First-principles data

## Ti₅AgAl₄ in P4/mmm
r2SCAN results
E above hull: 18 meV/atom
E_coh per atom: 4.42 eV atom⁻¹
density of states at the Fermi energy: 0.62 per eV per atom
bare linear specific-heat coefficient γ_b: 14.6 mJ/(mol K²)
D_calc: 4.65 g/cm3

## Sm₃SbO₃ in C2/m
r2SCAN results
constant-volume heat capacity at 50 K: 47.6 J/(mol K)
constant-volume heat capacity at 100 K: 91.7 J/(mol K)
constant-volume heat capacity at 200 K: 135.1 J/(mol K)
constant-volume heat capacity at 298 K: 153.3 J/(mol K)
constant-volume heat capacity at 600 K: 168.7 J/(mol K)
constant-volume heat capacity at 1000 K: 172.2 J/(mol K)

## TaPt₂Ni in I4/mmm, +1% [001] uniaxial strain
PBEsol+DMFT results
Sommerfeld constant: 4.616 mJ/(mol K²)

## a-Sb₀.₀₈P₀.₁₃S₀.₇₉
r²SCAN+rVV10 results
remark: a learned potential made the glass
vibrational entropy at room temperature: 3.75 k_B per atom
ZPE: 45.3 meV/atom